Simulation summary

DFT (r2SCAN) gives K3ZnNp2O9 in No. 164 a ΔE_hull of 77 meV/atom, a cohesive energy of 5.03 eV atom⁻¹, a density of states at the Fermi level of 0.74 per eV per atom, a γ_band of 26.4 mJ/(mol K²), a ρ of 6.23 g cm⁻³ and a heat of formation with spin-orbit effects included of -2.519 eV atom⁻¹. r²SCAN+U gives NaBa4Mn2O9 in No. 150 a ΔE_hull of 0.0 meV/atom, a density of states at the Fermi level of 0.55 per eV per atom, a γ_band of 20.8 mJ/(mol K²) and a ρ of 5.74 g cm⁻³.